Simulation summary

At the DFT-r2SCAN level, ScTaP$_2$ in R3m, #160 shows an ε$_1$ at 633 nm of 8.6 and an ε$_2$ at 633 nm of 20.
At the DFT-PBEsol level, La$_2$OS$_2$ in Ibam, #72 shows a computed bandgap of 0.85 eV.
At the DFT-r2SCAN level, Mn$_6$CoNi in P4/mmm, #123 shows a shear modulus of elasticity of 82.8 GPa, a Young's modulus of 201 GPa, a lateral contraction ratio ν of 0.21, a ρ$_{calc}$ of 7.30 g/cm³, a bulk modulus B of 116 GPa and a universal anisotropy index (5G_V/G$_R$ + K$_V$/K$_R$ − 6) of 1.1.
At the r2SCAN+rVV10 level, a-La$_{0.36}$Si$_{0.34}$Al$_{0.3}$O$_{1.32}$N$_{0.233}$ (remark: a learned potential made the glass) shows a density d of 4.26 g/cm³.
According to phonons at Γ and the response to a field (r2SCAN+rVV10), PoSe2 in P-3m1 (temperature: 600, bands: hse06, carriers: electrons, doping: 19) has a static permittivity entered in the AMSET transport calculation of 74.9 and an effective polar-mode energy E$_{po}$ of 21 meV.
At the DD-RSH-CAM level, a nitrogen atom occupying a tellurium lattice site in BaYAgTe$_3$ in Cmcm, #63 (multiplicity 4, Wyckoff letter c, fractional position 0, 0.08, 0.25) shows an acceptor level (0/-) above E$_v$ of 0.02 eV and an acceptor level (0/-) below E$_c$ of 1.50 eV.
According to r2SCAN+SOC, n-type carriers in rhombohedral barium bismuthate (remark: The undoped crystal's own electrons and holes change the coefficient by 10 μV/K or more up to 10¹⁸ per cm³ at 300 K, up to 10¹⁹ at 600 K and up to 10²⁰ at 900 K, and the second set's often at heavier doping and lower temperature too. Those values hang on the gap, and on giving electrons and holes the same relaxation time. r2SCAN usually makes a gap too narrow. HSE06 gives these bands a gap of 0.67 eV) has a thermoelectric power (TEP) at 900 K with doping of 1e+18 per cubic centimetre of -68 μV/K, a thermoelectric power (TEP) at 900 K with doping of 1e+19 per cubic centimetre of -98 μV/K, a thermoelectric power (TEP) at 900 K with doping of 1e+20 per cubic centimetre of -170 μV/K and a thermoelectric power (TEP) at 900 K with doping of 1e+21 per cubic centimetre of -68 μV/K.
At the AM05 level, a neutral selenium vacancy defect (site 2 of 3) in CdHgSSe in P3m1, #156 (36-atom simulation cell, with respect to the elemental phases) (remark: doubtful: it includes the strain energy of another functional's geometry) shows an E$_f$ of 1.87 eV.
In the lab, OsCl4 (phase not stated) shows a density of 4.38 g/cm³ (293 K) and a formation enthalpy of -254.8 kJ/mol (298 K). At the r2SCAN+rVV10 level, OsCl4 in Cmmm shows a distance to the convex hull of 0.0 meV per atom, a cohesive energy per atom of 3.45 eV/atom, a ρ$_{calc}$ of 4.74 g/cm³ and an energy of formation including the spin-orbit interaction of -0.686 eV/atom.
According to DFT-r2SCAN, NbSn$_5$ in Pmma, #51 has an average QTAIM charge of Nb of 0.64 e and an average QTAIM charge of Sn of -0.13 e.
According to DFT-r2SCAN, Ba2AuAs in Fm-3m has a r2SCAN-calculated gap in the absence of spin-orbit effects of 0.82 eV.
At the r2SCAN+SOC level, n-type carriers in Zr$_3$Ni$_4$Bi$_2$Sb$_2$ in I$\bar{4}$2m, #121 (remark: The undoped crystal's own electrons and holes change the coefficient by 10 μV/K or more up to 10¹⁸ per cm³ at 600 K and up to 10¹⁹ at 900 K, and the second set's often at heavier doping and lower temperature too. Those values hang on the gap, and on giving electrons and holes the same relaxation time. HSE06 gives these bands a gap of 0.59 eV) shows a thermoelectric power (TEP) at 300 K with doping of 1e+18 per cubic centimetre of -534 μV/K, a thermoelectric power (TEP) at 300 K with doping of 1e+19 per cubic centimetre of -341 μV/K, a thermoelectric power (TEP) at 300 K with doping of 1e+20 per cubic centimetre of -175 μV/K and a thermoelectric power (TEP) at 300 K with doping of 1e+21 per cubic centimetre of -60 μV/K.
At the DFT-HSE06 level, a (100) slab of cubic GaMo$_4$Se$_8$ (top layer 4 Se, then 2 Mo, from the bulk band edges) shows a surface electron affinity of 4.63 eV.
At the DFT-r2SCAN level, CrRuPt$_2$ in P4/mmm, #123 shows a formation energy of -0.18 eV/atom.
At the DFT-r2SCAN level, SrIrAl4 in Pmma (remark: metallic, and in good metals electrons carry most of the heat) shows a B/G ratio of 1.45, a longitudinal sound velocity of 5.00 km/s, a S-wave velocity V$_S$ of 3.00 km/s, a mean acoustic wave velocity of 3.31 km/s, a Debye characteristic temperature of 364 K and a minimum lattice thermal conductivity of 0.83 W/(m K).
According to DFT-r2SCAN, CaMg$_3$GeN$_4$ in I4$_1$/a, #88 has a mean atomic volume of 12.7 Å3/atom.
At the r2SCAN and HSE06 level, Ba$_2$CaCu$_2$ZnO$_6$ in P4/mmm, #123 shows a static k value of 11.3.
According to DFT-r2SCAN, TiFe4Al8 in I4/mmm has an elastic stiffness constant C$_{11}$ of 289 GPa, an elastic stiffness constant C$_{12}$ of 44.4 GPa, an elastic stiffness constant C$_{13}$ of 41.6 GPa, an elastic stiffness constant C$_{33}$ of 296 GPa, an elastic stiffness constant C$_{44}$ of 68.4 GPa and an elastic stiffness constant C$_{66}$ of 82.4 GPa.
According to r2SCAN's bands fitted to HSE06's (with spin-orbit coupling), MgBeSn$_2$P$_4$ in I$\bar{4}$, #82 has an electronic band gap used (HSE06 hybrid functional, spin-orbit effects included) of 1.87 eV.
According to DFT-r2SCAN, Sc$_5$SeS$_4$ in R$\bar{3}$m, #166 has a Sc RMS displacement per axis at 0 K of 0.050 Å, a Se RMS displacement per axis at 0 K of 0.040 Å and a S RMS displacement per axis at 0 K of 0.047 Å.
According to DFT-r2SCAN, the fluorine–magnesium complex (F$_{\mathrm{i}}$–Mg$_{\mathrm{Ga}}$) in wurtzite gallium nitride (remark: Mg_Ga–F_i can rearrange into a lower defect; F_i can rearrange into a lower defect) has a binding energy of the complex (energy released on pairing) for Mg$_{\mathrm{Ga}}$ (q = -1) + F$_{\mathrm{i}}$ (q = +1) ⇌ (Mg$_{\mathrm{Ga}}$–F$_{\mathrm{i}}$) (q = 0) of 1.21 eV, a binding energy of the complex (energy released on pairing) for Mg$_{\mathrm{Ga}}$ (q = -1) + F$_{\mathrm{i}}$ (q = 0) ⇌ (Mg$_{\mathrm{Ga}}$–F$_{\mathrm{i}}$) (q = -1) of 0.74 eV and a binding energy of the complex (energy released on pairing) for Mg$_{\mathrm{Ga}}$ (q = -1) + F$_{\mathrm{i}}$ (q = -1) ⇌ (Mg$_{\mathrm{Ga}}$–F$_{\mathrm{i}}$) (q = -2) of 0.03 eV.
At the DFT-HSE06 level, P in place of Ge at the interface of NiGe(101) on Ge(111) (1.79×10¹⁴ per cm²) (remark: the reference site may not be converged; an idealized interface; the same calculation in r2SCAN failed its lab check) shows an interfacial segregation energy (Ge bulk reference) of -1.29 eV, a segregation energy E$_{seg}$ from the NiGe interior of -0.23 eV and a transfer energy from bulk Ge to bulk NiGe of -1.06 eV.
At the DFT-r2SCAN level, TbAgSe$_2$ in I4$_1$md, #109 (remark: has imaginary modes) shows an ε$_{inf}$ of 7.99, a n of 2.83, a birefringence Δn of 0.152, a normal-incidence reflectivity from ε$_∞$ of 0.228, an optical polarizability of 16.6 Å³ per formula unit and a maximum polar-mode LO frequency ω$_{LO}$ of 219 1/cm.
According to PET-MAD-S 1.6 (machine-learned potential), VRuP in F$\bar{4}$3m, #216 has a formation energy of -0.61 eV/atom.